Calculated properties

We ran HSE06+SOC on conduction electrons in ZnHgTe2 (P-4m2) and found that its Seebeck coefficient at 900 K (doping 1e+18 per cm³) is -298 μV/K and its Seebeck coefficient at 900 K (doping 1e+19 per cm³) is -140 μV/K.

We ran HSE06 hybrid DFT on rutile SnO2 (P42/mnm) ((100)-plane biaxial strain: +1.5%, cell clamped out of plane) and found that its calculated band gap is 2.5 eV. In experiments on unstrained SnO2 (P42/mnm), the band gap is 3.6 eV (0 K).

We ran DD-RSH-CAM on Li on Zn's site in Y2ZnSe4 (Fd-3m) and found that its transition level above valence band (0/-1) is 0.05 eV and its transition level below conduction band (0/-1) is 1.38 eV.

When the SrHfO3 (001) (orthorhombic perovskite structure)/V (110) interface is calculated with r2SCAN+rVV10 with HSE06 band edges, the electron barrier is 1.06 eV.

When La4CuZnRh2O12 (P-1) is calculated with r2SCAN+U, the net magnetic moment is 0.1 μB per atom.

When RuNi2Sr6O12 (C2/m) is calculated with r2SCAN+U, the calculated band gap is 0.0 eV.

We ran r2SCAN shifted to the HSE06 gap on Ag2GeO4 (Fddd) and found that its refractive index at 589 nm (along a) is 6.62, its refractive index at 589 nm (along b) is 2.58 and its refractive index at 589 nm (along c) is 6.03.

We ran HSE06 hybrid DFT on Cl on O's site next to Ge on Zr's site in monoclinic ZrO2 (P21/c) (remark: shallow levels aren't counted) and found that its lowest stable charge is -1 e.

We ran HSE06+D3 on MgSnB2O6 (R-3) and found that its formation energy is -2.4 eV per atom.

When Ga2CeH2 (P-3m1) is calculated with r2SCAN meta-GGA (remark: the magnetic order is undecided), the net magnetic moment is 0.0 μB per atom.

When W4O11I2 (C2/c) is calculated with r2SCANh, the volume is 17 Å³ per atom.

We ran r2SCAN+rVV10 on a-SiCO (atomic ratio Si:C:O = 87:6:7, 2.470 g/cm3) (remark: a learned potential made the glass) and found that its pressure is 2.0 GPa.

We ran HSE06 hybrid DFT on UHSeBr (R3m) and found that its calculated least direct gap is 2.38 eV.

We ran r2SCAN meta-GGA on AlInZnS4 (I-4) and found that its largest shear thickness coupling k2 is 2.0 %, its largest clamped film e31f is 0.24 C/m² and its largest harvesting figure is 0.73 GPa.

When Pa2Br5 (P21/m) is calculated with HSE06 hybrid DFT, the calculated band gap is 1.1 eV.

When Pd2NiK2O6 (C2/m) is calculated with r2SCAN+U, the hole mass (at 7° from a) is 12 m_e and the hole mass (along b) is 18 m_e.

We ran r2SCAN meta-GGA on ZnCo2Sc5 (I4/mcm) and found that its mean Bader charge (Sc) is 1.30 e, its mean Bader charge (Co) is -2.21 e and its mean Bader charge (Zn) is -2.03 e.

When Nd3Ba3NaSi6O20 (Ama2) is calculated with r2SCAN shifted to the HSE06 gap (remark: 4f levels left out), the onset of direct absorption at 1 per μm is 6.82 eV, the calculated onset above band gap is 0.52 eV, the onset of direct absorption at 10 per μm is 7.52 eV, the direct absorption at 589 nm is 0.00 per μm and the efficiency of an ideal solar cell 0.5 μm thick by direct absorption is 0.0 %.

When AgCu5Ba4 (C2/m) is calculated with r2SCAN meta-GGA, the density is 4.52 g/cm³, the energy above competing phases is 104 meV/atom, the cohesive energy is 3.02 eV/atom and the states at Fermi level is 0.68 per eV per atom.

We ran r2SCAN meta-GGA on MgSO4 (Cmcm) and found that its shear modulus is 56 GPa and its Young's modulus is 134 GPa.

We ran r2SCAN meta-GGA on HfSnO4 (Cmmm) and found that its mean Bader basin volume (Hf) is 9.9 Å³, its mean Bader basin volume (Sn) is 10.0 Å³ and its mean Bader basin volume (O) is 13.6 Å³.

When a neutral vacant Sr site (Va_Sr) in NiMgSrF6 (P-31c) (in the strontium-rich limit) is calculated with r2SCAN+U, the change of net moment is 0.0 μB.

We ran r2SCAN+SOC on Co3NiAs4 (Pm) and found that its magnetic hardness parameter is 2.16, its bound on the energy product is 9 kJ/m³ and its spin magnetisation is 0.21 T.

When a film, in (100) orientation, of Ag5MgSr (approx. thickness 7 Å, Cu instead of the outermost Ag) is calculated with DFT (PBEsol), the work function is 4.0 eV.

We ran r2SCAN meta-GGA on TaK2O3F (I4mm) and found that its mean Bader charge (K) is 0.86 e, its mean Bader charge (Ta) is 2.99 e, its mean Bader charge (O) is -1.29 e and its mean Bader charge (F) is -0.85 e.

We ran HSE06 hybrid DFT on N substituting for S (N_S) in HfS3 (Cmcm) (8g site at (0.2, 0.91, 0.25)) and found that its transition level above valence band (0/-1) is 1.10 eV and its transition level below conduction band (0/-1) is 0.69 eV.

We ran r2SCAN with HSE06 band edges on a vacant Pb site (Va_Pb) in Pb4O8BP (P21/c) (4e (0.27, 0.51, 0.77)) (remark: further charges may be stable) and found that its transition level above valence band (0/-2) is 0.94 eV, its transition level below conduction band (0/-2) is 2.98 eV, its transition level above valence band (-2/-3) is 3.69 eV and its transition level below conduction band (-2/-3) is 0.22 eV.

We ran SG4 on Ga5N4P (I-4m2) (+0.5% biaxial strain in the (001) plane) and found that its density of states within about 0.2 eV of the Fermi level is 0.049 states/eV per atom, its energy relative to the unstrained cell is 0.316 meV/atom and its mean in-plane stress, positive in tension is 0.946 GPa.

When Ga5OsU (P4/mmm) ((100) biaxial strain, ε = +3%) is calculated with r2SCAN meta-GGA, the net magnetic moment is 0.0 μB per atom.

When Li2CsP (R-3m) is calculated with HSE06 hybrid DFT, the calculated least direct gap is 1.32 eV and the calculated band gap with spin-orbit coupling is 1.30 eV.

We ran HSE06 hybrid DFT on Zn3Mg4 (R-3) and found that its density of states within about 0.4 eV of the Fermi level is 0.276 states/eV per atom.

When ZrLi2Rb2S4 (P1) is calculated with DFT (PBEsol) (remark: doubtful), the mean electron effective mass is 4.91 electron masses.